Simulation summary

Y2VO5 (space group C2/c, no. 15)
functional: r2SCAN+U
effective density of valence states at 300 K: 3.8e+20 per cm³
distance to the next valence band of its spin: 0.00 eV
distance to the valence top of the other spin: 2.53 eV

Sc6ZrAl (space group Cmmm)
functional: r2SCAN
plasma frequency: 1.79 eV
rms Fermi velocity: 1.69 ×10⁵ m/s
resistivity times mean free path: 27.9 ×10⁻¹⁶ Ω m²
lowest plasma frequency: 1.26 eV
highest plasma frequency: 2.32 eV
resistivity times mean free path along best axis: 17.9 ×10⁻¹⁶ Ω m²

Ta alloyed with W (T = 500 K)
functional: r2SCAN
free energy of segregation to grain boundaries: -0.063 eV
segregation energy at the deepest site: -0.024 eV
volume added per dissolved atom: -2.586 Å³

Na4TiVF10 (space group C2/m)
functional: MACE-MPA-0 (machine-learned potential)
lowest optical phonon at the zone centre (negative if imaginary): 49.22 cm⁻¹

BaLaIr2Ge6 (space group Amm2, no. 38), lattice parameters set to BaSrIr2Ge6 values
functional: PBEsol
remark: without LO-TO splitting
highest zone-center phonon frequency: 256 cm⁻¹

C12H44Cl6N6O4 (space group P-1)
functional: r2SCAN+rVV10
energy above hull: 110 meV/atom
cohesive energy: 3.85 eV/atom
density: 1.43 g/cm³

ZrAu5P (space group P4/mmm)
functional: PBEsol
lowest optical phonon at the zone centre (negative if imaginary): 23.83 cm⁻¹

BaPd4Sn12 (space group Im-3, no. 204)
functional: r2SCAN
mean Bader charge (Ba): 1.22 e
mean Bader charge (Pd): -0.85 e
mean Bader charge (Sn): 0.18 e

RbK2TeH (space group P4/mmm, no. 123)
functional: r2SCAN
volume: 32 Å³ per atom

BaHg3Sc2Ru2O12 (space group Pn-3, no. 201)
functional: r2SCAN+rVV10
shear modulus: 71 GPa
Young's modulus: 189 GPa

Rb4BeP2 (space group R-3m, no. 166)
functional: PET-MAD-S 1.6 (machine-learned potential)
volume: 36 Å³ per atom

MoNi4 (space group I4/m, no. 87)
functional: PBEsol
bulk modulus: 253 GPa

amorphous Si0.54Mg0.29La0.11K0.06O1.565
functional: r2SCAN+rVV10
remark: a learned potential made the glass
density: 3.108 g/cm³
Young's modulus: 75.3 GPa
mean coordination of the cations: 4.74
mean bond length: 1.998 Å
formation energy: -3.07 eV/atom

Pt2PdNi3 (space group P3m1)
functional: EAM (force field)
volume: 13 Å³ per atom

MgInAlTe4 (space group I-4), In vacancy
functional: HSE06
remark: further charges may be stable
transition level above valence band (-2/-3): 1.81 eV
transition level below conduction band (-2/-3): 0.37 eV

ErCo12B6 (space group R-3m, no. 166)
functional: r2SCAN
elastic constant (C11): 363 GPa
elastic constant (C12): 163 GPa
elastic constant (C13): 128 GPa
elastic constant (C33): 394 GPa
elastic constant (C44): 131 GPa
elastic constant (C14): -23.9 GPa

Ba3Pt (space group Cmmm, no. 65)
functional: r2SCAN
volume: 52 Å³ per atom

RaY2PdO5 (space group P4/mbm, no. 127)
functional: HSE06
calculated least direct gap: 3.94 eV
calculated band gap with spin-orbit coupling: 3.80 eV
calculated least direct gap with spin-orbit coupling: 3.94 eV

amorphous Sn0.44In0.39Ga0.17O1.72
functional: r2SCAN+rVV10
remark: a learned potential made the glass; this method failed its lab check; its conductivities tend to be low
Allen-Feldman thermal conductivity at 300 K: 0.778 W/(m K)
thermal diffusivity at 300 K: 0.317 mm²/s

WP2 (space group C2/m), Bi substituting for W, 1 in 12
functional: MS1
remark: doubtful: it includes the strain energy of another functional's geometry
substitution energy: 5.4 eV

MnCo2Pd9 (space group P4/mmm, no. 123), lattice parameters set to MnCo2Ni9 values
functional: TM
net magnetic moment: 0.8 μB per atom

MgZnCdHgSe4 (space group I-4)
functional: HSE06
formation energy: -0.8 eV per atom

La2NiGaSe5 (space group Cmc21)
functional: r2SCAN
electron density of states mass: 1.5 m_e
effective density of conduction states at 300 K: 4.5e+19 per cm³
distance to the next conduction band of its spin: 0.18 eV
hole mass: 1.4 m_e
hole density of states mass: 2.4 m_e
effective density of valence states at 300 K: 9.6e+19 per cm³

InAl2F9 (space group P321, no. 150)
functional: r2SCAN
nearest neighbours (Al–F): 1.80 Å
nearest neighbours (In–F): 2.07 Å